DFT results

r²SCAN with spin–orbit coupling predicts that trigonal BaCu2GeS4 in P3121, trigonal has a Seebeck coefficient Sa of the undoped material at 900 K of -488 μV K⁻¹ and an undoped c-axis Seebeck coefficient at 900 K of -766 μV K⁻¹. r²SCAN predicts that tetragonal lithium palladium fluoride (Li2PdF6) in P42/mnm, tetragonal (300 K) has an a-axis κph within one 100 nm crystallite of 2.9 W/(m K), a b-axis lattice thermal conductivity of a single 100 nm grain of 2.9 W/(m K) and a lattice thermal conductivity κL of an individual 100 nm crystallite along the c axis of 2.5 W/(m K). r²SCAN predicts that V4C2P in Cmcm has an average volume per atom of 10.7 A^3/atom. r²SCAN with HSE06 band edges predicts that Al on As's site in Ca3Al2As4 in C2/c (site 8f at 0.11 0.33 0.48) has a (-/2-) thermodynamic transition level above the valence band edge of 1.17 eV and a (-/2-) thermodynamic transition level below the conduction band edge of 0.56 eV. r²SCAN gives hexagonal LaNiZn intermetallic in P-62m, hexagonal a superconducting transition temperature for μ* = 0.10 of 6.7 K and a superconducting transition temperature for μ* = 0.16 of 4.3 K. HSE06 with spin–orbit coupling gives holes in orthorhombic lanthanum vanadium oxide (LaV3O9) in C2221, orthorhombic a thermopower S with 1e+18 carriers/cm³ at 300 K of 706 μV K⁻¹, a thermopower S with 1e+19 carriers/cm³ at 300 K of 508 μV K⁻¹, a thermopower S with 1e+20 carriers/cm³ at 300 K of 311 μV K⁻¹ and a thermopower S with 1e+21 carriers/cm³ at 300 K of 124 μV K⁻¹. r²SCAN predicts that orthorhombic Ca2Pt4Al3 intermetallic in Cmce, orthorhombic has an incompressibility of 125 GPa. r²SCAN gives tetragonal hafnium rhodium indium silicide (HfRh4In2Si) in P4/mmm, tetragonal (biaxially strained by +2% in the (001) plane) an average volume per atom of 15.8 A^3/atom. r²SCAN gives ScVO4 in P21 a heat of formation of -2.97 eV per atom. r²SCAN predicts that hexagonal YNi2Al3 intermetallic in P6/mmm, hexagonal has a 1D u_rms(Y) at 298 K of 0.076 Å, a 1D u_rms(Ni) at 298 K of 0.074 Å and a 1D u_rms(Al) at 298 K of 0.075 Å. r²SCAN predicts that orthorhombic Hf2SeS2 in Immm, orthorhombic (remark: metallic, and in good metals electrons carry most of the heat) has a K/G of 1.58, a compressional wave velocity of 4.47 km s⁻¹, a speed of sound (transverse waves) of 2.62 km s⁻¹, a mean acoustic wave velocity of 2.90 km s⁻¹, a ΘD of 315 K and a minimum lattice thermal conductivity of 0.71 W/(m K). HISS predicts that cubic TaFe4Hg intermetallic in F-43m, cubic has a calculated band gap of 0.00 eV. r²SCAN+SOC gives the (001) surface of SrIrIn2 in Cmcm (12.1 Å film) a near-Fermi-level density of states (DOS, window half-width ≈ 0.2 eV) of 0.570 states/eV per atom. r²SCAN+U predicts that monoclinic sodium iron indium oxide (Na3FeIn2O6) in C2/m, monoclinic has an energy above the convex hull of 18 meV per atom and a density of 5.28 g/cm^3. SevenNet-0 (machine-learned potential) predicts that hexagonal manganese nitride (MnN) in P-62m, hexagonal has an average volume per atom of 9.3 A^3/atom. r²SCAN+rVV10 gives Pm-3m NbIr3(100) on I41/amd Mo2N(001) a work of separation of 4.32 J m⁻², a minimum distance across the interface d_min of 2.32 Å and a contact potential difference Φ(NbIr3) − Φ(Mo2N) of 1.33 eV. PBEsol+U gives the (010) face of triclinic magnesium titanium oxide (MgTiO3) in P-1, triclinic (film 9.7 angstroms in thickness) a surface ionization potential (IP) of 7.13 eV. r²SCAN gives monoclinic magnesium vanadium oxide (Mg2V2O7) in C2/c, monoclinic a shear modulus G of 35.1 GPa, an elastic modulus of 87.9 GPa, a Poisson's ratio of 0.25, a density of 2.98 g/cm^3, a hydrostatic bulk modulus of 48.9 GPa and a universal anisotropy index A^U of 1.4. When Mg2V2O7 (triclinic, P-1) is measured, the density is 3.26 g/cm³ (calculated from X-ray cell). r²SCAN gives monoclinic Ca3PdCu intermetallic in P21/m, monoclinic an average volume per atom of 25.9 A^3/atom. LDA predicts that tetragonal cobalt nitride (Co2N) in P42/mnm, tetragonal has a heat of formation of -0.21 eV per atom. r²SCAN+rVV10 with HSE06 band edges predicts that aluminum on the calcium site in tetragonal calcium aluminum telluride (CaAl2Te4) in P4/nbm, tetragonal has a number of unpaired spins in charge state +1 of 0.00, a number of unpaired spins in charge state 0 of 1 and a number of unpaired spins in charge state -1 of 0.00. r²SCAN gives the (101) face of orthorhombic HfFe6Ga6 intermetallic in Immm, orthorhombic (Ga-terminated, with Ga and 4 Fe beneath) a WF of 4.42 eV. r²SCAN predicts that the LaRh2/diamond(110) contact has an interfacial energy γ of 4.27 J m⁻². DD-RSH-CAM predicts that aluminum substituting for silicon in tetragonal SiSe2 in I4/mcm, tetragonal has a (0/-) thermodynamic transition level above the valence band edge of 0.89 eV and a (0/-) thermodynamic transition level below the conduction band edge of 2.39 eV. LDA gives trigonal Cu5Co7 intermetallic in P3m1, trigonal a near-Fermi-level density of states (DOS, window half-width ≈ 0.4 eV) of 0.938 states/eV per atom, a spin polarisation near the Fermi level of -41.96 % and a largest on-site spin moment of 1.565 Bohr magnetons. r²SCAN predicts that Nb2FeAu in P4/mmm has a reflectivity (450 nm) of 54 %, a reflectivity (550 nm) of 59 %, a reflectivity (633 nm) of 60 % and a reflectivity (650 nm) of 61 %. r²SCAN predicts that orthorhombic calcium scandium sulfide (CaSc3S4) in Cmmm, orthorhombic has an unscreened plasma frequency of 4.70 eV, a r.m.s. Fermi speed of 5.76 ×10⁵ m/s, a product of resistivity and mean free path of 13.7 ×10⁻¹⁶ Ω m², a lowest free-carrier plasma energy of 4.59 eV, a maximum Drude plasma frequency of 4.89 eV and an electrical resistivity times electron mean free path (ρ·λ) for transport along the best axis of 13.0 ×10⁻¹⁶ Ω m². r²SCAN gives tetragonal ordered Ta2.5Nb0.5Sn in P-4m2, tetragonal a ratio of absorption cross-section to particle volume for a small sphere suspended in water at wavelengths of 400 to 700 nm of 12 μm²/μm³ and a ratio of absorption cross-section to particle volume for a small sphere suspended in water at wavelengths of 700 to 1350 nm of 4.4 μm²/μm³. isotropic Eliashberg theory in r²SCAN predicts that rhombohedral ordered Hf0.5Zr0.5N in R-3m, rhombohedral has a Tc (isotropic Migdal–Eliashberg) of 12.6 K. r²SCAN+U+rVV10 predicts that monoclinic thallium yttrium iron chloride (TlYFeCl6) in C2, monoclinic has a calculated minimum direct band gap of 3.16 eV and a calculated fundamental gap including spin–orbit effects of 3.07 eV. r²SCAN predicts that monoclinic SnGe4C in Cm, monoclinic has a mean nearest-neighbor distance dNN(Ge) of 2.262 Å. r²SCAN+U predicts that SrMn2O6 in P-31m has an electric field gradient (EFG) Vzz at strontium nuclei of -4.42 ×10²¹ V/m², an asymmetry parameter of the electric field gradient at Sr of 0.00, an absolute value of eQV_zz/h at the strontium nucleus of 32.6 MHz, a maximum strontium nuclear quadrupole resonance (NQR) frequency of 5.43 MHz, an electric field gradient (EFG) Vzz at manganese nuclei of -2.76 ×10²¹ V/m² and an asymmetry parameter of the electric field gradient at Mn of 0.00.